Simulation summary

With r2SCAN, we obtain for Sr16Cu8O23 (P-1) a formation energy relative to the convex hull of 17 meV atom⁻¹, a cohesive energy of the solid of 4.97 eV per atom and a ρ<sub>calc</sub> of 5.44 g cm⁻³.

With r2SCAN, we obtain for Sr<sub>2</sub>CuO<sub>2</sub>Cl (R-3m, #166) a formation energy relative to the convex hull of 0.0 meV atom⁻¹, a cohesive energy of the solid of 4.80 eV per atom and a ρ<sub>calc</sub> of 3.99 g cm⁻³.

Calculations on Cs<sub>2</sub>Na<sub>2</sub>IrO<sub>4</sub> (C2/m, #12) with r2SCAN yield a formation energy relative to the convex hull of 4 meV atom⁻¹, a cohesive energy of the solid of 3.84 eV per atom, a ρ<sub>calc</sub> of 5.73 g cm⁻³ and a formation enthalpy with spin-orbit coupling of -1.399 eV per atom.

With r2SCAN+rVV10, we obtain for C<sub>19</sub>H<sub>13</sub>N (C2/c, #15) a formation energy relative to the convex hull of 174 meV atom⁻¹, a cohesive energy of the solid of 5.47 eV per atom and a ρ<sub>calc</sub> of 1.41 g cm⁻³.

With r2SCAN+rVV10, we obtain for C18H18N2O (P21) a formation energy relative to the convex hull of 181 meV atom⁻¹, a cohesive energy of the solid of 5.02 eV per atom and a ρ<sub>calc</sub> of 1.32 g cm⁻³.

With r2SCAN+rVV10, we obtain for Na<sub>3</sub>LaAc<sub>2</sub>Te<sub>6</sub> (C2/m, #12) a formation energy relative to the convex hull of 2 meV atom⁻¹, a cohesive energy of the solid of 4.17 eV per atom, a ρ<sub>calc</sub> of 5.55 g cm⁻³ and a formation enthalpy with spin-orbit coupling of -1.641 eV per atom.

Calculations on NaCu<sub>3</sub>ZrTe<sub>4</sub> (P-43m, #215) with r2SCAN+rVV10 yield a formation energy relative to the convex hull of 125 meV atom⁻¹, a cohesive energy of the solid of 3.76 eV per atom, a ρ<sub>calc</sub> of 5.36 g cm⁻³ and a formation enthalpy with spin-orbit coupling of -0.469 eV per atom.

With r2SCAN+rVV10, we obtain for ZnInAlTe<sub>2</sub>Se<sub>2</sub> (C2, #5) a formation energy relative to the convex hull of 65 meV atom⁻¹, a cohesive energy of the solid of 3.30 eV per atom, a ρ<sub>calc</sub> of 5.14 g cm⁻³ and a formation enthalpy with spin-orbit coupling of -0.655 eV per atom.

With r2SCAN, we obtain for NH<sub>4</sub>ScAs<sub>2</sub>O<sub>7</sub> (P2<sub>1</sub>/c, #14) a formation energy relative to the convex hull of 20 meV atom⁻¹, a cohesive energy of the solid of 4.45 eV per atom and a ρ<sub>calc</sub> of 3.03 g cm⁻³.

Calculations on Ca<sub>12</sub>Bi<sub>4</sub>PN<sub>3</sub> (Im-3m, #229) with r2SCAN+rVV10 yield a formation energy relative to the convex hull of 30 meV atom⁻¹, a cohesive energy of the solid of 3.95 eV per atom, a ρ<sub>calc</sub> of 4.64 g cm⁻³ and a formation enthalpy with spin-orbit coupling of -1.199 eV per atom.

Calculations on FrK2At3 (P-3m1) with r2SCAN+rVV10 yield a formation energy relative to the convex hull of 26 meV atom⁻¹, a ρ<sub>calc</sub> of 5.01 g cm⁻³ and a formation enthalpy with spin-orbit coupling of -1.379 eV per atom.

Calculations on LaAgI<sub>4</sub> (C2/m, #12) with r2SCAN+rVV10 yield a formation energy relative to the convex hull of 70 meV atom⁻¹, a cohesive energy of the solid of 3.40 eV per atom, a ρ<sub>calc</sub> of 5.28 g cm⁻³ and a formation enthalpy with spin-orbit coupling of -1.187 eV per atom.

With r2SCAN, we obtain for InRhTeO<sub>6</sub> (P-31c, #163) a formation energy relative to the convex hull of 0.0 meV atom⁻¹, a cohesive energy of the solid of 4.30 eV per atom, a ρ<sub>calc</sub> of 6.96 g cm⁻³ and a formation enthalpy with spin-orbit coupling of -1.280 eV per atom.

Calculations on RbU2O5F (P4/mmm) with r2SCAN+U yield a formation energy relative to the convex hull of 38 meV atom⁻¹ and a ρ<sub>calc</sub> of 6.82 g cm⁻³.

With r2SCAN, we obtain for LaSeS (P21/c) a formation energy relative to the convex hull of 0.0 meV atom⁻¹, a cohesive energy of the solid of 5.24 eV per atom and a ρ<sub>calc</sub> of 5.62 g cm⁻³.

With r2SCAN+rVV10, we obtain for Rb<sub>6</sub>Br<sub>2</sub>Cl<sub>3</sub>F (C2/m, #12) a formation energy relative to the convex hull of 48 meV atom⁻¹, a cohesive energy of the solid of 3.30 eV per atom and a ρ<sub>calc</sub> of 3.19 g cm⁻³.